Formula & Symmetry & observed & Theory & Remark & Bulk over shear modulus & Longitudinal sound speed [km/s] & Transverse sound speed [km/s] & Mean sound speed [km/s] & Debye temperature [K] & Minimum lattice thermal conductivity [W/(m K)] \\
\hline
Ba2InGa4Al3 & P-4m2 & - & r²SCAN & metallic, and in good metals electrons carry most of the heat & 1.50 & 4.37 & 2.59 & 2.87 & 298 & 0.65 \\
K$_{3}$InI$_{6}$O$_{18}$ & No. 2 & - & r²SCAN & - & 1.41 & 3.59 & 2.17 & 2.40 & 279 & 0.67 \\
MnCa$_{5}$O$_{6}$ & No. 12 & - & r2SCAN+U & - & 1.58 & 7.86 & 4.61 & 5.11 & 642 & 1.7 \\
AlNaP$_{2}$S$_{6}$ & No. 43 & - & r²SCAN & - & 1.68 & 4.34 & 2.50 & 2.78 & 288 & 0.63 \\
ScNiSr$_{3}$O$_{6}$ & No. 15 & - & r2SCAN+U & - & 1.87 & 6.30 & 3.52 & 3.92 & 493 & 1.3 \\
Sn$_{2}$Ti$_{4}$Hf$_{3}$ & No. 12 & - & r²SCAN & metallic, and in good metals electrons carry most of the heat & 2.00 & 4.57 & 2.50 & 2.79 & 307 & 0.73 \\
Ba3CaPt2 & C2/m & - & r2SCAN+rVV10 & metallic, and in good metals electrons carry most of the heat & 2.32 & 2.10 & 1.10 & 1.23 & 106 & 0.20 \\
Mg$_{2}$MnO$_{5}$B & No. 55 & - & r2SCAN+U & - & 2.32 & 8.32 & 4.35 & 4.87 & 685 & 2.1 \\
CoVSrAs$_{2}$ & No. 119 & - & r²SCAN & metallic, and in good metals electrons carry most of the heat & 2.28 & 4.22 & 2.22 & 2.48 & 272 & 0.65 \\
Ta$_{2}$FeZn$_{2}$O$_{8}$ & No. 15 & - & r2SCAN+U & - & 2.87 & 5.30 & 2.58 & 2.90 & 384 & 1.2 \\
Rh$_{3}$Mn$_{2}$Mg & No. 123 & - & r²SCAN & metallic, and in good metals electrons carry most of the heat & 1.99 & 5.49 & 3.01 & 3.36 & 413 & 1.1 \\
Al$_{14}$Co$_{3}$Y$_{2}$ & No. 194 & - & r²SCAN & metallic, and in good metals electrons carry most of the heat & 1.45 & 7.40 & 4.44 & 4.91 & 586 & 1.5 \\
AuRb$_{2}$O$_{2}$ & No. 139 & - & r2SCAN+rVV10 & - & 2.43 & 2.94 & 1.51 & 1.70 & 177 & 0.41 \\
GaIrCoV & No. 216 & - & r²SCAN & - & 2.74 & 5.37 & 2.66 & 2.99 & 378 & 1.1 \\
Pd5GaSb & P4/mmm & - & r²SCAN & metallic, and in good metals electrons carry most of the heat & 2.71 & 4.73 & 2.35 & 2.64 & 309 & 0.81 \\
Y$_{3}$Si$_{4}$ & No. 63 & - & r²SCAN & metallic, and in good metals electrons carry most of the heat & 1.36 & 6.00 & 3.66 & 4.04 & 439 & 0.99 \\
PbAu$_{2}$P$_{2}$ & No. 63 & - & r²SCAN & metallic, and in good metals electrons carry most of the heat & 2.97 & 3.58 & 1.73 & 1.94 & 209 & 0.51 \\
BeZnSn2As4 & I-42m & - & r²SCAN & - & 1.62 & 4.74 & 2.76 & 3.06 & 317 & 0.69 \\
ZnNi$_{5}$S & No. 123 & - & r²SCAN & metallic, and in good metals electrons carry most of the heat & 2.26 & 6.09 & 3.21 & 3.59 & 478 & 1.4 \\
Nb2Al & P42/mnm & - & r²SCAN & metallic, and in good metals electrons carry most of the heat & 1.87 & 6.44 & 3.60 & 4.01 & 463 & 1.1 \\
MnCu$_{6}$Y$_{4}$S$_{10}$ & No. 2 & - & r²SCAN & - & 2.24 & 5.38 & 2.85 & 3.18 & 363 & 0.90 \\
Zn$_{2}$Ti$_{3}$N & No. 213 & - & r²SCAN & metallic, and in good metals electrons carry most of the heat & 1.46 & 7.03 & 4.21 & 4.65 & 586 & 1.5 \\
BiPd$_{2}$Mg & No. 225 & - & r²SCAN & metallic, and in good metals electrons carry most of the heat & 4.56 & 3.64 & 1.50 & 1.70 & 192 & 0.53 \\
ErMo$_6$Se$_8$ & R$\bar{3}$ & - & r²SCAN & metallic, and in good metals electrons carry most of the heat & 2.10 & 4.23 & 2.29 & 2.55 & 278 & 0.66 \\
IrBiO$_{4}$ & No. 15 & - & r²SCAN & - & 1.63 & 4.36 & 2.53 & 2.81 & 362 & 0.98 \\
HfZr2Ni2Pd2As4 & Pm & - & r²SCAN & metallic, and in good metals electrons carry most of the heat & 2.23 & 5.03 & 2.67 & 2.98 & 344 & 0.87 \\
AgYO & No. 64 & - & r²SCAN & metallic, and in good metals electrons carry most of the heat & 2.84 & 4.26 & 2.08 & 2.34 & 264 & 0.67 \\
Mg$_{5}$Y$_{4}$Sr & No. 123 & - & r²SCAN & metallic, and in good metals electrons carry most of the heat & 1.64 & 4.62 & 2.68 & 2.97 & 287 & 0.58 \\
zircon-type thorium silicate & - & - & r²SCAN & - & 2.91 & 6.23 & 3.02 & 3.40 & 425 & 1.2 \\
AlRu$_{4}$Ta$_{3}$ & No. 123 & - & r²SCAN & metallic, and in good metals electrons carry most of the heat & 2.30 & 5.47 & 2.87 & 3.21 & 386 & 1.0 \\
strontium zinc tantalate & No. 164 & - & r²SCAN & - & 2.27 & 6.00 & 3.16 & 3.54 & 448 & 1.2 \\
gallium oxide & No. 160 & Ga2O3 (C2/m): Debye temperature = 738 K & r²SCAN & - & 2.62 & 7.29 & 3.66 & 4.11 & 564 & 1.7 \\